Simulation summary

r2SCAN+rVV10 shifted to the HSE06 gap predicts that C15H10N4O2 (P-1) has a photon energy at which the direct absorption coefficient reaches 1 μm⁻¹ of 3.86 eV, a calculated absorption onset relative to the band gap of 0.53 eV, a photon energy at which the direct absorption coefficient reaches 10 μm⁻¹ of 4.26 eV, a direct-transition absorption coefficient α(589 nm) of 0.00 per μm and a maximum theoretical PV efficiency for a 0.5-micrometer-thick absorber (direct absorption only) of 0.6 %.
r2SCAN shifted to the HSE06 gap gives orthorhombic SrLa2O4 (Pnma) a photon energy at which the direct absorption coefficient reaches 1 μm⁻¹ of 5.13 eV, a calculated absorption onset relative to the band gap of 0.42 eV, a photon energy at which the direct absorption coefficient reaches 10 μm⁻¹ of 5.57 eV, a direct-transition absorption coefficient α(589 nm) of 0.00 per μm and a maximum theoretical PV efficiency for a 0.5-micrometer-thick absorber (direct absorption only) of 0.0 %.
r2SCAN shifted to the HSE06 gap gives monoclinic YbP5O14 (C2/c) a photon energy at which the direct absorption coefficient reaches 1 μm⁻¹ of 5.09 eV, a calculated absorption onset relative to the band gap of 0.08 eV, a photon energy at which the direct absorption coefficient reaches 10 μm⁻¹ of 11.49 eV, a direct-transition absorption coefficient α(589 nm) of 0.00 per μm and a maximum theoretical PV efficiency for a 0.5-micrometer-thick absorber (direct absorption only) of 0.0 %.
r2SCAN shifted to the HSE06 gap predicts that monoclinic CsRb3Tl2F6 (C2/m) has a photon energy at which the direct absorption coefficient reaches 1 μm⁻¹ of 5.35 eV, a calculated absorption onset relative to the band gap of 0.11 eV, a photon energy at which the direct absorption coefficient reaches 10 μm⁻¹ of 5.36 eV, a direct-transition absorption coefficient α(589 nm) of 0.00 per μm and a maximum theoretical PV efficiency for a 0.5-micrometer-thick absorber (direct absorption only) of 0.0 %.
r2SCAN shifted to the HSE06 gap + spin-orbit coupling predicts that tetragonal KTl(HF2)2 (I422) has a photon energy at which the direct absorption coefficient reaches 1 μm⁻¹ of 5.81 eV, a calculated absorption onset relative to the band gap of 0.36 eV, a photon energy at which the direct absorption coefficient reaches 10 μm⁻¹ of 5.99 eV, a direct-transition absorption coefficient α(589 nm) of 0.00 per μm and a maximum theoretical PV efficiency for a 0.5-micrometer-thick absorber (direct absorption only) of 0.0 %.
r2SCAN shifted to the HSE06 gap predicts that monazite-type CaSeO4 (P21/c) has a photon energy at which the direct absorption coefficient reaches 1 μm⁻¹ of 6.48 eV, a calculated absorption onset relative to the band gap of 0.62 eV, a photon energy at which the direct absorption coefficient reaches 10 μm⁻¹ of 6.87 eV, a direct-transition absorption coefficient α(589 nm) of 0.00 per μm and a maximum theoretical PV efficiency for a 0.5-micrometer-thick absorber (direct absorption only) of 0.0 %.
r2SCAN+rVV10 shifted to the HSE06 gap gives monoclinic AcSbBr6 (C2/m) a photon energy at which the direct absorption coefficient reaches 1 μm⁻¹ of 3.30 eV, a calculated absorption onset relative to the band gap of 0.06 eV, a photon energy at which the direct absorption coefficient reaches 10 μm⁻¹ of 3.38 eV, a direct-transition absorption coefficient α(589 nm) of 0.00 per μm and a maximum theoretical PV efficiency for a 0.5-micrometer-thick absorber (direct absorption only) of 2.2 %.
r2SCAN shifted to the HSE06 gap predicts that Cs2TiF6 (P-3m1) has a photon energy at which the direct absorption coefficient reaches 1 μm⁻¹ of 7.23 eV, a calculated absorption onset relative to the band gap of 0.02 eV, a photon energy at which the direct absorption coefficient reaches 10 μm⁻¹ of 7.43 eV, a direct-transition absorption coefficient α(589 nm) of 0.00 per μm and a maximum theoretical PV efficiency for a 0.5-micrometer-thick absorber (direct absorption only) of 0.0 %.
r2SCAN+rVV10 shifted to the HSE06 gap gives monoclinic C16H14CoN8 (P21/c) a photon energy at which the direct absorption coefficient reaches 1 μm⁻¹ of 3.88 eV, a calculated absorption onset relative to the band gap of 0.24 eV, a photon energy at which the direct absorption coefficient reaches 10 μm⁻¹ of 5.29 eV, a direct-transition absorption coefficient α(589 nm) of 0.00 per μm and a maximum theoretical PV efficiency for a 0.5-micrometer-thick absorber (direct absorption only) of 0.1 %.
r2SCAN shifted to the HSE06 gap predicts that monoclinic Gd(IO3)3 (gadolinium(III) iodate) (P21/c) has a photon energy at which the direct absorption coefficient reaches 1 μm⁻¹ of 5.04 eV, a calculated absorption onset relative to the band gap of 0.13 eV, a photon energy at which the direct absorption coefficient reaches 10 μm⁻¹ of 5.26 eV, a direct-transition absorption coefficient α(589 nm) of 0.00 per μm and a maximum theoretical PV efficiency for a 0.5-micrometer-thick absorber (direct absorption only) of 0.0 %.
r2SCAN+U shifted to the HSE06 gap predicts that rhombohedral KCrF6 (R-3) has a photon energy at which the direct absorption coefficient reaches 1 μm⁻¹ of 2.90 eV, a calculated absorption onset relative to the band gap of 0.07 eV, a photon energy at which the direct absorption coefficient reaches 10 μm⁻¹ of 4.46 eV, a direct-transition absorption coefficient α(589 nm) of 0.00 per μm and a maximum theoretical PV efficiency for a 0.5-micrometer-thick absorber (direct absorption only) of 3.3 %.
r2SCAN shifted to the HSE06 gap + spin-orbit coupling predicts that monoclinic Cs2Sr3I8 (C2/m) has a photon energy at which the direct absorption coefficient reaches 1 μm⁻¹ of 4.89 eV, a calculated absorption onset relative to the band gap of 0.09 eV, a photon energy at which the direct absorption coefficient reaches 10 μm⁻¹ of 5.29 eV, a direct-transition absorption coefficient α(589 nm) of 0.00 per μm and a maximum theoretical PV efficiency for a 0.5-micrometer-thick absorber (direct absorption only) of 0.0 %.
r2SCAN shifted to the HSE06 gap gives orthorhombic SmOF (samarium oxide fluoride) (Pnma) (remark: 4f levels left out) a photon energy at which the direct absorption coefficient reaches 1 μm⁻¹ of 7.00 eV, a calculated absorption onset relative to the band gap of 0.28 eV, a photon energy at which the direct absorption coefficient reaches 10 μm⁻¹ of 7.20 eV, a direct-transition absorption coefficient α(589 nm) of 0.00 per μm and a maximum theoretical PV efficiency for a 0.5-micrometer-thick absorber (direct absorption only) of 0.0 %.
r2SCAN+rVV10 shifted to the HSE06 gap predicts that CdZn2Cl6 (C2/c) has a photon energy at which the direct absorption coefficient reaches 1 μm⁻¹ of 5.24 eV, a calculated absorption onset relative to the band gap of 0.11 eV, a photon energy at which the direct absorption coefficient reaches 10 μm⁻¹ of 5.87 eV, a direct-transition absorption coefficient α(589 nm) of 0.00 per μm and a maximum theoretical PV efficiency for a 0.5-micrometer-thick absorber (direct absorption only) of 0.0 %.
r2SCAN shifted to the HSE06 gap predicts that orthorhombic NaHg2F5 (Cmcm) has a photon energy at which the direct absorption coefficient reaches 1 μm⁻¹ of 4.22 eV, a calculated absorption onset relative to the band gap of 1.01 eV, a photon energy at which the direct absorption coefficient reaches 10 μm⁻¹ of 5.01 eV, a direct-transition absorption coefficient α(589 nm) of 0.00 per μm and a maximum theoretical PV efficiency for a 0.5-micrometer-thick absorber (direct absorption only) of 0.2 %.
r2SCAN shifted to the HSE06 gap gives triclinic YTa3O9 (P1) a photon energy at which the direct absorption coefficient reaches 1 μm⁻¹ of 4.77 eV, a calculated absorption onset relative to the band gap of 0.24 eV, a photon energy at which the direct absorption coefficient reaches 10 μm⁻¹ of 5.09 eV, a direct-transition absorption coefficient α(589 nm) of 0.00 per μm and a maximum theoretical PV efficiency for a 0.5-micrometer-thick absorber (direct absorption only) of 0.0 %.